At the DFT-r2SCAN level, InSnSb (space group P6$_{3}$mc, No. 186) (+1.2% uniaxial strain along [0001]) shows a min. optical phonon freq. at Γ (imag. as negative) of 45.07 cm-1.